DFT-r2SCAN predicts that Gd2Co7-type La2Co7 has a conventional cell volume (hexagonal axes) of 833.8 Å³ and a number of formula units Z of 6.

DFT-r2SCAN gives trigonal Ti4Ta2CN (space group P-3m1, no. 164) a conventional cell volume (Z = 1) of 112.7 Å³ and a volume per atom of 14.09 Å³.

PET-MAD-S 1.6 (machine-learned potential) gives CoNi3Si8 (space group R-3m) a conventional cell volume (hexagonal axes) of 458.9 Å³, a number of formula units Z of 3 and a volume per atom of 12.75 Å³.

r2SCAN+D4 predicts that Al2B3P4As (space group R3m) has a conventional cell volume (hexagonal axes, Z = 3) of 459.7 Å³.

PET-OMat-S (machine-learned potential) gives monoclinic RuCo3 (space group C2/m, no. 12) a conventional cell volume of 93.07 Å³, a number of atoms in the cell of 8 and a volume per atom of 11.63 Å³.

PET-MAD-S 1.6 (machine-learned potential) gives Pb4TeS3 (space group Pm-3m) a conventional cell volume (8 atoms) of 232.0 Å³ and a volume per atom of 29.00 Å³.

DFT-PBEsol gives tetragonal Ti4WPd3 (space group P4/mmm, no. 123) a conventional cell volume (8 atoms) of 122.6 Å³ and a volume per atom of 15.33 Å³.

optB88-vdW gives orthorhombic AuInClBr (space group Amm2, no. 38) a conventional cell volume (Z = 2) of 204.1 Å³ and a volume per atom of 25.52 Å³.

SevenNet-l3i5 (machine-learned potential) gives hexagonal CsCl (space group P63/mmc, no. 194) a conventional cell volume (Z = 2) of 221.8 Å³.

DFT-PBEsol gives Heusler Ni2CuSn a conventional cell volume of 204.9 Å³ and a number of formula units Z of 4.

DFT (LDA) predicts that orthorhombic TiTaSi4 (space group F222, no. 22) has a conventional cell volume (24 atoms) of 332.8 Å³.

HSE12s predicts that tetragonal WCo3AlCu (space group I4/mmm, no. 139) (remark: doubtful: the cell isn't fully relaxed) has a conventional cell volume of 319.4 Å³ and a number of formula units Z of 4.